{"formula": "Zr6PtZn5", "sg": "Immm, no. 71", "xc": "r2SCAN", "site moments (Pt) [μB]": 0.12}
{"formula": "Tm2SiO5", "sg": "P21/c", "xc": "r2SCAN", "mean phonon frequency (Tm) [cm-1]": 141, "mean phonon frequency (Si) [cm-1]": 593, "mean phonon frequency (O) [cm-1]": 479}
{"formula": "Y2NiAg3", "sg": "Pmm2, no. 25", "xc": "r2SCAN", "reflectance (450 nm) [%]": 58, "reflectance (550 nm) [%]": 59, "reflectance (633 nm) [%]": 63, "reflectance (650 nm) [%]": 64}
{"formula": "MgHgTe2", "sg": "Cm, no. 8", "xc": "SevenNet-0 (machine-learned potential)", "shear modulus (Hill average) [GPa]": 11.06, "Young's modulus (Hill average) [GPa]": 30.04, "highest zone-centre vibration of the computed cell [cm⁻¹]": 243.6, "Poisson's ratio (Hill average)": 0.359, "longitudinal speed of sound in a polycrystal [km/s]": 2.998, "transverse speed of sound in a polycrystal [km/s]": 1.408}
{"formula": "Ga2UBr8", "sg": "C2/m, no. 12", "xc": "r2SCAN+rVV10", "net magnetic moment [μB per atom]": 0.18}
{"formula": "film of Sn (100) on ZrO2-ended BaZrO3 (001)", "xc": "r2SCAN+rVV10", "spacing [Å]": 2.56}
{"formula": "NiSbSe", "sg": "P2_13, no. 198", "xc": "r2SCAN", "electrons per atom (filled shells, Ni 3d)": 8.8, "band centre from the Fermi level (filled shells, Ni 3d) [eV]": -2.29, "electrons per atom (filled shells, Sb 5s)": 1.8, "band centre from the Fermi level (filled shells, Sb 5s) [eV]": -9.49, "electrons per atom (filled shells, Sb 5p)": 3.1, "band centre from the Fermi level (filled shells, Sb 5p) [eV]": -3.81}
{"formula": "ScAl2", "sg": "P6_3/mmc, no. 194", "xc": "r2SCAN", "states at the Fermi level per eV per atom of its element (Sc 3d)": 0.95, "states at the Fermi level per eV per atom of its element (Al 3p)": 0.19}
{"formula": "Tl2CaHfO6", "sg": "R3, no. 146", "xc": "r2SCAN", "electrons per atom (filled shells, Tl 6s)": 0.8, "band centre from the valence band top (filled shells, Tl 6s) [eV]": -5.02, "electrons per atom (filled shells, Tl 6p)": 0.7, "band centre from the valence band top (filled shells, Tl 6p) [eV]": -2.53, "electrons per atom (filled shells, Hf 5d)": 1.7, "band centre from the valence band top (filled shells, Hf 5d) [eV]": -2.74}
{"formula": "crystalline VZrN2/a-HfSiO4 stack", "xc": "r2SCAN with HSE06 band edges", "remark": "a learned potential made the glass; doubtful", "hole barrier [eV]": 4.77}
{"formula": "BaSn2IF5", "sg": "Pmma, no. 51", "xc": "r2SCAN+rVV10", "energy above hull [meV/atom]": 0.0, "cohesive energy [eV/atom]": 4.45, "density [g/cm³]": 5.53, "formation energy with spin-orbit coupling [eV/atom]": -2.766}
{"formula": "AgZn2In2", "sg": "C2/c", "xc": "r2SCAN", "field gradient Vzz (Ag) [×10²¹ V/m²]": 6.76, "field gradient's asymmetry (Ag)": 0.92, "field gradient Vzz (Zn) [×10²¹ V/m²]": -2.00, "field gradient's asymmetry (Zn)": 0.73, "quadrupole coupling size (Zn) [MHz]": 5.91, "highest NQR line (Zn) [MHz]": 1.63}